crystal; symmetry; method; result
Ba2SiOSe3; P2_1/m, #11; DFT-r2SCAN; "unit cell volume (14 atoms) 428.3 Å³; volume per atom 30.60 Å³"
KTlCu2S2; P4/nmm, #129; DFT-r2SCAN; unit cell volume (Z = 2) 253.1 Å³
Hf3Al3C5; P63/mmc; SevenNet-l3i5 (machine-learned potential); unit cell volume (Z = 2) 264.0 Å³
CsMgH3; R-3m, #166; DFT-r2SCAN; unit cell volume (hexagonal axes, 45 atoms) 748.3 Å³
NbI5; P2_1/c, #14; r2SCAN+rVV10; "unit cell volume 909.1 Å³; number of atoms in the cell 24"
AuCu2Hg; I-4m2, #119; r2SCAN+SOC; unit cell volume (Z = 2) 122.0 Å³
MgAl2GeAs4; I-4, #82; r2SCAN+rVV10; "unit cell volume (16 atoms) 376.3 Å³; volume per atom 23.52 Å³"
CaAlSiN3; Cc; DFT-PBE; "unit cell volume 286.3 Å³; number of formula units Z 4; volume per atom 11.93 Å³"
Cs2Se; Fdd2; SevenNet-0 (machine-learned potential); unit cell volume (Z = 8) 1203 Å³
WNb3; P4/mmm, #123; PW91; "unit cell volume (4 atoms) 70.77 Å³; volume per atom 17.69 Å³"
SiGe; Pmma, #51; DFT-PBE; "unit cell volume 88.32 Å³; number of formula units Z 2; volume per atom 22.08 Å³"
Ni4Be3B; Im-3m, #229; DFT-r2SCAN; unit cell volume (16 atoms) 134.1 Å³